DFT results

At the HSE06 hybrid DFT level, the (11-20) surface of NaLaSe2 (space group R-3m) (13.0 Å film) shows a calculated E_gap of 2.72 eV.

At the r2SCAN meta-GGA level, a neutral v(Ca) center in tetragonal Ca2MgZn4Ge3 (space group No. 115) (30-atom cell, from the pure elements) shows a formation enthalpy of 2.81 eV.

At the r2SCAN meta-GGA level, Ru2ZnSi (space group Cmcm) shows a Fermi-level density of states of 0.41 per eV per atom.

According to r2SCAN+rVV10 with HSE06 band edges, SiO2 (001) [P41212] on top of orthorhombic antiperovskite Ba3GeO (010) has a valence-band offset (SiO2 minus Ba3GeO) of -5.97 eV and a conduction-band offset (SiO2 minus Ba3GeO) of 1.00 eV.

According to r2SCAN meta-GGA, hexagonal Lu3NiGa5 (space group No. 189) has a Drude plasma frequency in the a direction of 3.0 eV and a c-axis plasma frequency of 3.1 eV.

According to Boltzmann equation in r2SCAN+U, monoclinic HfVO4 (space group No. 13) (temperature: 300, grain: 50) has a mean relative phonon linewidth at room temperature (BTE, r2SCAN+U) of 1.94 % and a κC/(κP + κC) at room temperature (r2SCAN+U phonon BTE) of 5.25 %.

According to PET-OMat-S (machine-learned potential), Al2Ga2N3As (space group P3m1) has a formation energy from the elements of -0.54 eV per atom.

At the r2SCAN+U shifted to the HSE06 gap level, Na8Mn4O11 (space group P1) shows a direct absorption edge (α = 1 μm⁻¹) of 3.16 eV, a calculated optical absorption onset relative to Eg of 0.13 eV, a direct absorption edge (α = 10 μm⁻¹) of 3.92 eV, a direct absorption coefficient at 589 nm of 0.00 per μm and a theoretical maximum power conversion efficiency of a 0.5 μm thick solar cell from direct absorption of 2.6 %.

At the r2SCAN meta-GGA level, ZnC4O4·2H2O (space group C2/c) shows an E_above_hull of 222 meV atom⁻¹, an E_coh per atom of 4.74 eV per atom and a ρ of 2.33 g/cc.

According to r2SCAN meta-GGA, tetragonal RhSnRuO6 (space group No. 102) has a worst-axis ρ0λ of 104 ×10⁻¹⁶ Ω m² and a charge-current spin polarization Pj of 37 %.

At the r2SCAN meta-GGA level, laurionite-type Ba(OH)Cl shows a Ba 5p orbital occupancy per atom of 5.9, a mean energy of the filled barium 5p states measured from the valence band edge of -10.21 eV, an O 2p orbital occupancy per atom of 5.3, a mean energy of the filled oxygen 2p states measured from the valence band edge of -1.37 eV, a H 1s orbital occupancy per atom of 0.3 and a mean energy of the filled hydrogen 1s states measured from the valence band edge of -4.30 eV.

At the HSE06 hybrid DFT level, tetragonal Ti2NbSn (space group No. 131) shows a net magnetic moment μ of 0.67 Bohr magnetons per atom.

At the r2SCAN+SOC level, RuCu (space group P4mm) shows a volume per atom of 12.7 Å³ per atom.

According to r2SCAN meta-GGA, monoclinic Ca2In2Ga (space group No. 12) has a rigidity modulus of 27.7 GPa, a Young's modulus of elasticity of 68.5 GPa, a negative ratio of transverse to axial strain of 0.24, a ρ of 4.70 g/cc, a bulk modulus B of 43.4 GPa and a universal elastic anisotropy index of 0.38.

At the r2SCAN meta-GGA level, tetragonal Ca5Rh2Sn (space group No. 140) shows a worst-axis ρ0λ of 157 ×10⁻¹⁶ Ω m².

At the DD-RSH-CAM level, a Li(Mg) center in monoclinic Ba2MgGa2P4 (space group No. 12) shows an ε(-1/+1) − Ev of 0.64 eV and an Ec − ε(-1/+1) of 0.33 eV.

At the r2SCAN+SOC level, monoclinic NaAgAsCl6 (space group No. 5) shows a formation energy from the elements of -0.94 eV per atom.

At the r2SCAN+rVV10 shifted to the HSE06 gap level, tetragonal NpO2Br2 (space group No. 139) shows a calculated optical absorption onset relative to Eg of 0.37 eV, a direct absorption edge (α = 10 μm⁻¹) of 2.36 eV, a direct absorption coefficient at 589 nm of 0.059 per μm and a theoretical maximum power conversion efficiency of a 0.5 μm thick solar cell from direct absorption of 14.6 %.

According to r2SCAN+U, trigonal Fr2LiCrF6 (space group No. 164) has a 300 K effective density of valence-band states NV of 1.5e+21 cm^-3, an E(VB) − E(VB−1) in the spin channel of the valence-band maximum of 0.00 eV and an energy separation between the spin-up and spin-down valence-band maxima of 2.23 eV.

At the r2SCAN+rVV10 level, a vertical LaOI/MoS2 heterostructure of monolayers shows an interlayer binding energy of 13.0 meV/Å^2, a d_interlayer of 3.61 Å and an interface dipole of -0.0949 eV.

At the r2SCAN+rVV10 level, P-3m1 Ta2C(0001) on F-43m CdTe(110) (remark: this method failed a lab check: work of separation) shows a work per unit area to separate the interface into two free surfaces of 2.09 J/m^2.

At the r2SCAN+rVV10 level, tetragonal AgScTe2 (space group No. 113) shows a first-neighbor distance r(Ag–Te) of 2.81 Å and a first-neighbor distance r(Sc–Te) of 2.92 Å.

At the r2SCAN+rVV10 level, orthorhombic CsLa2CuTeSe3 (space group No. 63) shows an average partial charge on cesium by Bader partitioning of 0.79 e, an average partial charge on lanthanum by Bader partitioning of 1.79 e, an average partial charge on copper by Bader partitioning of 0.35 e, an average partial charge on tellurium by Bader partitioning of -1.25 e and an average partial charge on selenium by Bader partitioning of -1.16 e.

At the r2SCAN meta-GGA level, orthorhombic Hf2MoZn2 (space group No. 65) shows a reflectivity (450 nm) of 46 %, a reflectivity (550 nm) of 43 %, a reflectivity (633 nm) of 42 % and a reflectivity (650 nm) of 44 %.